Calculated properties

strontium yttrium selenide (SrY2Se4) (space group Pnma, No. 62) by r2SCAN+rVV10 → unit cell volume 770.3 Å³, number of formula units Z 4
AgInPb2 (space group P-6m2) by MACE-MPA-0 (machine-learned potential) → unit cell volume 235.8 Å³, number of formula units Z 2
Ba2SrSi6N2O12 (space group P3, No. 143) by DFT-PBEsol → unit cell volume 306.5 Å³, number of atoms in the cell 23, volume per atom 13.33 Å³
wurtzite indium nitride by AM05 → unit cell volume 63.23 Å³, number of formula units Z 2
Bi2MgTiO6 (bismuth magnesium titanate) (space group I4mm, No. 107) by r2SCAN+rVV10 → volume of the conventional unit cell 258.4 Å³, number of atoms in the cell 20
cesium rubidium zinc fluoride (Cs2RbZnF6) (space group Fm-3m, No. 225) by DFT-r2SCAN → unit-cell volume (Z = 4) 770.0 Å³
zirconium tungsten molybdenum silicide (ZrWMo2Si8) (space group P4/mmm, No. 123) by MS0 → unit cell volume 169.1 Å³, number of formula units Z 1, volume per atom 14.09 Å³
gadolinium gallium antimonide (GdGa2Sb) (space group P4/mmm, No. 123) by SevenNet-l3i5 (machine-learned potential) → volume of the unit cell 91.89 Å³, number of atoms in the cell 4
BaHg (space group Pm-3m) by DFT-PBEsol → unit cell volume (2 atoms) 68.27 Å³
Ca4OCl6 (space group P63mc) by DFT-HSE06 → cell volume (Z = 2) 492.4 Å³, volume per atom 22.38 Å³
lithium nickel iron oxide (LiNi2FeO4) (space group I4/mmm, No. 139) by r2SCANh → unit cell volume 141.3 Å³, number of formula units Z 2
lithium beryllium fluoride (Li3BeF5) (space group P-42_1m, No. 113) by DFT-r2SCAN → unit-cell volume (18 atoms) 165.2 Å³
zinc tantalum nitride (ZnTa2N4) (space group Fd-3m, No. 227) by DFT-r2SCAN → volume of the unit cell 664.7 Å³, number of atoms in the cell 56
hafnium titanium germanide (HfTiGe) (space group P-62m, No. 189) by PET-MAD-S 1.6 (machine-learned potential) → cell volume 159.4 Å³, number of atoms in the cell 9
Ba5GaAl5 (space group P-6m2) by DFT-r2SCAN → conventional cell volume (11 atoms) 355.0 Å³
Ru2CoAl3 (space group P-3m1) by SevenNet-l3i5 (machine-learned potential) → volume of the conventional unit cell (Z = 1) 77.57 Å³
SrMn(PO4)2 (space group P-3) by r2SCAN+U → unit-cell volume (12 atoms) 141.5 Å³
C4HAs5 (space group P2_1/c, No. 14) by r2SCAN+D3(BJ) → unit cell volume 647.7 Å³, number of formula units Z 4
tetragonal hafnium oxide by r2SCAN+rVV10 → volume of the unit cell (6 atoms) 65.94 Å³, volume per atom 10.99 Å³
InGaSSe (space group R3m, No. 160) by PET-OMat-S+D3(BJ) (machine-learned potential) → unit-cell volume (hexagonal axes) 301.4 Å³, number of formula units Z 3
CdSnPAs (space group R3m, No. 160) by DFT (LDA) → conventional cell volume (hexagonal axes) 314.4 Å³, number of formula units Z 3, volume per atom 26.20 Å³
platinum nickel silicide (PtNiSi2) (space group P2_1, No. 4) by DFT-PBEsol → unit cell volume 214.6 Å³, number of formula units Z 4
NpRu2 (space group Fd-3m) by DFT-r2SCAN → unit cell volume 423.4 Å³, number of atoms in the cell 24, volume per atom 17.64 Å³
VHfCN (space group R3m) by DFT-PBEsol → unit-cell volume (hexagonal axes, 12 atoms) 122.4 Å³, volume per atom 10.20 Å³
Ba5P2Br4 (space group C2/m, No. 12) by DFT-r2SCAN → cell volume V 904.2 Å³, number of formula units Z 2
Zr2GeS5Te (space group Cm, No. 8) by r2SCAN+rVV10 → unit cell volume (Z = 2) 445.2 Å³
lithium niobium oxide (Li8NbO6) (space group P-1, No. 2) by DFT-r2SCAN → unit cell volume (Z = 1) 129.6 Å³
Zn2SiO4 (space group Fddd) by DFT-r2SCAN → cell volume V 593.6 Å³, number of atoms in the cell 56, volume per atom 10.60 Å³
Si2GeO6 (space group C2) by DFT-PBEsol → unit-cell volume (Z = 2) 235.5 Å³, volume per atom 13.08 Å³
intermetallic TcAl2 (space group P6_422, No. 181) by DFT-r2SCAN → unit cell volume (Z = 3) 128.2 Å³
Li4CuPBrCl (space group Imm2, No. 44) by optPBE-vdW → unit cell volume 341.6 Å³, number of formula units Z 2
Cu2RuSiSe4 (space group I-42m, No. 121) by DFT-HSE06 → volume of the conventional unit cell 350.2 Å³, number of atoms in the cell 16, volume per atom 21.89 Å³